Simulation summary

Within r2SCAN, averaged at 300 K, O$_{3}$Pb$_{2}$Tl$_{2}$ (space group I2$_{1}$3) is found to have an average effective mass of holes of 1.00 m_e.
Within r2SCAN+rVV10, GeSeTh (space group P4/nmm) is found to have a crystal density of 8.81 g cm⁻³, a cohesive energy per atom of 5.82 eV/atom and a N(E$_{F}$) of 0.179 per eV per atom. As measured, it has a density of 8.75 g/cm³ (experimental density).
Within DFT (r2SCAN), BaSrCd (space group I4mm) is found to have a formation energy per atom of -0.25 eV/atom.
Within HSEsol, AsNa$_{2}$Rb (space group Pmmn) is found to have a formation energy per atom of -0.42 eV/atom.